Ti₅TaIn₄ (P4/mmm) by DFT (r2SCAN) → In 5p PDOS per atom integrated over occupied states 2.5, E_F-referenced center of mass of the occupied In 5p partial DOS -3.20 eV
niobium tetraiodide (Cmc2₁) by r2SCAN+rVV10 → Nb 4d PDOS per atom integrated over occupied states 4.0, barycentre of the filled part of the Nb 4d band referenced to the valence band edge E_v -2.63 eV, I 5p PDOS per atom integrated over occupied states 5.1, barycentre of the filled part of the I 5p band referenced to the valence band edge E_v -2.41 eV
LaIr₃Ga₄ (P4/mmm) by DFT (r2SCAN) → Ga 4s PDOS per atom integrated over occupied states 1.1, E_F-referenced center of mass of the occupied Ga 4s partial DOS -7.03 eV, Ga 4p PDOS per atom integrated over occupied states 2.0, E_F-referenced center of mass of the occupied Ga 4p partial DOS -3.92 eV
AuP₂ (Cmmm) by DFT (r2SCAN) → Au 5d PDOS per atom integrated over occupied states 9.5, E_F-referenced center of mass of the occupied Au 5d partial DOS -5.23 eV, P 3p PDOS per atom integrated over occupied states 3.5, E_F-referenced center of mass of the occupied P 3p partial DOS -5.06 eV
LaAuGaAl₂ (Imm2) by DFT (r2SCAN) → La 5d PDOS per atom integrated over occupied states 2.2, E_F-referenced center of mass of the occupied La 5d partial DOS -2.29 eV, La 4f PDOS per atom integrated over occupied states 0.2, E_F-referenced center of mass of the occupied La 4f partial DOS -1.67 eV, Au 5d PDOS per atom integrated over occupied states 9.5, E_F-referenced center of mass of the occupied Au 5d partial DOS -5.60 eV
beta-boric oxide (Cmc2₁) by DFT (r2SCAN) → B 2p PDOS per atom integrated over occupied states 1.1, barycentre of the filled part of the B 2p band referenced to the valence band edge E_v -6.21 eV, O 2p PDOS per atom integrated over occupied states 4.9, barycentre of the filled part of the O 2p band referenced to the valence band edge E_v -3.96 eV
Ta₄Ga₂C (Pbam) by DFT (r2SCAN) → C 2p PDOS per atom integrated over occupied states 3.3, E_F-referenced center of mass of the occupied C 2p partial DOS -4.71 eV
Ba₃AgIn₂ (Cmmm) by DFT (r2SCAN) → In 5p PDOS per atom integrated over occupied states 2.7, E_F-referenced center of mass of the occupied In 5p partial DOS -1.10 eV
LaPt4Zn (P-6m2) by DFT (r2SCAN) → La 5d PDOS per atom integrated over occupied states 2.1, E_F-referenced center of mass of the occupied La 5d partial DOS -3.39 eV, La 4f PDOS per atom integrated over occupied states 0.2, E_F-referenced center of mass of the occupied La 4f partial DOS -2.27 eV, Pt 5d PDOS per atom integrated over occupied states 9.0, E_F-referenced center of mass of the occupied Pt 5d partial DOS -3.35 eV
HgGa₂Se₃S (P1) by r2SCAN+rVV10 → Hg 5d PDOS per atom integrated over occupied states 9.9, barycentre of the filled part of the Hg 5d band referenced to the valence band edge E_v -6.29 eV, Ga 4s PDOS per atom integrated over occupied states 1.0, barycentre of the filled part of the Ga 4s band referenced to the valence band edge E_v -7.18 eV, Ga 4p PDOS per atom integrated over occupied states 1.7, Se 4p PDOS per atom integrated over occupied states 4.5
Cu₂Ag₇ (I4/mmm) by DFT (r2SCAN) → Cu 3d PDOS per atom integrated over occupied states 9.8, E_F-referenced center of mass of the occupied Cu 3d partial DOS -2.81 eV, Ag 4d PDOS per atom integrated over occupied states 9.9, E_F-referenced center of mass of the occupied Ag 4d partial DOS -4.81 eV
Cu₂NiS₄ (Imma) by DFT (r2SCAN) → Cu 3d PDOS per atom integrated over occupied states 9.5, E_F-referenced center of mass of the occupied Cu 3d partial DOS -3.17 eV, Ni 3d PDOS per atom integrated over occupied states 8.5, E_F-referenced center of mass of the occupied Ni 3d partial DOS -3.10 eV, S 3p PDOS per atom integrated over occupied states 4.6, E_F-referenced center of mass of the occupied S 3p partial DOS -3.88 eV
Mn₃CoP₄ (Pm) by DFT (r2SCAN) → Mn 3d PDOS per atom integrated over occupied states 5.9, E_F-referenced center of mass of the occupied Mn 3d partial DOS -2.64 eV, Co 3d PDOS per atom integrated over occupied states 8.0, E_F-referenced center of mass of the occupied Co 3d partial DOS -2.43 eV, P 3p PDOS per atom integrated over occupied states 3.6, E_F-referenced center of mass of the occupied P 3p partial DOS -4.91 eV
Hf8Pd3In (P4/mmm) by DFT (r2SCAN) → In 5p PDOS per atom integrated over occupied states 2.4, E_F-referenced center of mass of the occupied In 5p partial DOS -3.10 eV
K₂Bi(CO₃)(PO₄) (P2₁/m) by DFT (r2SCAN) → C 2p PDOS per atom integrated over occupied states 1.4, barycentre of the filled part of the C 2p band referenced to the valence band edge E_v -5.85 eV, P 3p PDOS per atom integrated over occupied states 1.1, barycentre of the filled part of the P 3p band referenced to the valence band edge E_v -4.84 eV, O 2p PDOS per atom integrated over occupied states 5.0, barycentre of the filled part of the O 2p band referenced to the valence band edge E_v -2.85 eV
C₈H₈N₂O₄ (P1̄) by r2SCAN+rVV10 → C 2p PDOS per atom integrated over occupied states 2.7, barycentre of the filled part of the C 2p band referenced to the valence band edge E_v -4.92 eV, H 1s PDOS per atom integrated over occupied states 0.7, barycentre of the filled part of the H 1s band referenced to the valence band edge E_v -5.75 eV, O 2p PDOS per atom integrated over occupied states 4.4, barycentre of the filled part of the O 2p band referenced to the valence band edge E_v -3.60 eV
Zr₂FeCo₃ (R3̄m) by DFT (r2SCAN) → Zr 4d PDOS per atom integrated over occupied states 3.2, E_F-referenced center of mass of the occupied Zr 4d partial DOS -2.56 eV, Fe 3d PDOS per atom integrated over occupied states 6.7, E_F-referenced center of mass of the occupied Fe 3d partial DOS -3.00 eV, Co 3d PDOS per atom integrated over occupied states 7.8, E_F-referenced center of mass of the occupied Co 3d partial DOS -2.55 eV
UIrAl (P6̄2m) by DFT (r2SCAN) → Al 3p PDOS per atom integrated over occupied states 1.9, E_F-referenced center of mass of the occupied Al 3p partial DOS -3.12 eV
EuCuTeO₆ (P3̄1c) by DFT (r2SCAN) → Te 5s PDOS per atom integrated over occupied states 0.7, barycentre of the filled part of the Te 5s band referenced to the valence band edge E_v -9.38 eV, Te 5p PDOS per atom integrated over occupied states 1.2, barycentre of the filled part of the Te 5p band referenced to the valence band edge E_v -5.51 eV, O 2p PDOS per atom integrated over occupied states 4.9, barycentre of the filled part of the O 2p band referenced to the valence band edge E_v -2.71 eV
La₂CuAu₃Al₄ (P4̄m2) by DFT (r2SCAN) → Au 5d PDOS per atom integrated over occupied states 9.5, E_F-referenced center of mass of the occupied Au 5d partial DOS -5.47 eV, Al 3p PDOS per atom integrated over occupied states 2.3, E_F-referenced center of mass of the occupied Al 3p partial DOS -2.82 eV
silver trifluoride (Im3̄) by DFT (r2SCAN) → Ag 4d PDOS per atom integrated over occupied states 8.8, barycentre of the filled part of the Ag 4d band referenced to the valence band edge E_v -3.59 eV, F 2p PDOS per atom integrated over occupied states 5.6, barycentre of the filled part of the F 2p band referenced to the valence band edge E_v -2.70 eV
Fe2NiRh (I4/mmm) by DFT (r2SCAN) → Fe 3d PDOS per atom integrated over occupied states 6.5, E_F-referenced center of mass of the occupied Fe 3d partial DOS -3.50 eV, Ni 3d PDOS per atom integrated over occupied states 8.8, E_F-referenced center of mass of the occupied Ni 3d partial DOS -2.33 eV, Rh 4d PDOS per atom integrated over occupied states 8.5, E_F-referenced center of mass of the occupied Rh 4d partial DOS -3.10 eV
DyPS₄ (I4₁/acd) by DFT (r2SCAN) → Dy 5d PDOS per atom integrated over occupied states 1.7, P 3p PDOS per atom integrated over occupied states 2.8, S 3p PDOS per atom integrated over occupied states 4.6, barycentre of the filled part of the S 3p band referenced to the valence band edge E_v -2.31 eV
Hf₆AuSn₂ (P6̄2m) by DFT (r2SCAN) → Hf 5d PDOS per atom integrated over occupied states 3.1, E_F-referenced center of mass of the occupied Hf 5d partial DOS -1.73 eV, Au 5d PDOS per atom integrated over occupied states 9.3, E_F-referenced center of mass of the occupied Au 5d partial DOS -6.09 eV, Sn 5s PDOS per atom integrated over occupied states 1.3, E_F-referenced center of mass of the occupied Sn 5s partial DOS -8.11 eV